Within r²SCAN, the 119Sn Mössbauer spectrum of Ni3Pt3Sn2 in Pmmm is found to have a δ<sub>IS</sub> (Sn, rel. to CaSnO<sub>3</sub> or SnO<sub>2</sub>) of 1.37 mm/s, a Sn Mössbauer ΔE<sub>Q</sub> of 0.09 mm/s, a principal component of the electric field gradient at the tin site of 0.94 ×10²¹ V/m² and a η<sub>Q</sub>(Sn) of 0.98.
AcCsS<sub>2</sub> in R-3m was studied in r2SCAN+rVV10, where its V/N equals 34.6 A^3/atom.
A neutral Sc interstitial in Ga<sub>3</sub>AuSc<sub>4</sub> in Pmm2 (32-atom cell) was studied in HSE06, where its DOS within ~0.4 eV of E<sub>F</sub> equals 0.522 states/eV per atom.
Within PET-MAD-S 1.6 (machine-learned potential), La<sub>4</sub>Mg<sub>3</sub>Ca<sub>3</sub> in P2/m (remark: doubtful) is found to have an incompressibility of 26 GPa.
Within r²SCAN, a HfSi/Si(111) Schottky junction, with Sr segregation is found to have an areal energy density of the interface of 1.11 J/m2.
Within HSE06, Sr<sub>3</sub>B<sub>2</sub>N<sub>4</sub> in Pm-3m is found to have a bandgap calculated with spin–orbit coupling (SOC) of 3.02 eV.
tetragonal spinel Cr<sub>2</sub>CuO<sub>4</sub> (at 300 K) was studied in r2SCAN+U, where its phonon frequency below which 50% of the heat is carried equals 77 cm-1 and its phonon frequency below which 90% of the heat is carried equals 284 cm-1.
Within DD-r2SCANH, CsK2Au3C6 in C2/m is found to have a calculated E<sub>gap</sub> of 3.89 eV.
Within r2SCAN+rVV10, I-42d MgGeAs2(110) on I-42d MgSiAs2(110) (remark: not checked against measurements) is found to have a band offset VBM(MgGeAs<sub>2</sub>) − VBM(MgSiAs<sub>2</sub>) of 0.19 eV and a band offset CBM(MgGeAs<sub>2</sub>) − CBM(MgSiAs<sub>2</sub>) of -0.04 eV.
GeO2 in Cc was studied in r²SCAN, where its maximum Pockels coefficient r<sub>max</sub> equals 1.93 pm/V, its largest EO figure of merit n³r equals 8.20 pm/V and its maximum electro-optic figure of merit n³r/ε (ε along the field) equals 1.69 pm/V.
InGa<sub>3</sub>AsBi<sub>3</sub> in Amm2 was studied in GAM, where its softest optical mode frequency at q = 0 (negative if unstable) equals 29.18 cm-1.
AlMn<sub>6</sub>ScGe<sub>5</sub> in P-6m2 was studied in r²SCAN, where its orbital-resolved DOS at E<sub>F</sub> for Sc 3d (eV⁻¹ per Sc atom) equals 0.60, its orbital-resolved DOS at E<sub>F</sub> for Mn 3d (eV⁻¹ per Mn atom) equals 0.60, its orbital-resolved DOS at E<sub>F</sub> for Al 3p (eV⁻¹ per Al atom) equals 0.13, its orbital-resolved DOS at E<sub>F</sub> for Ge 4s (eV⁻¹ per Ge atom) equals 0.019 and its orbital-resolved DOS at E<sub>F</sub> for Ge 4p (eV⁻¹ per Ge atom) equals 0.20.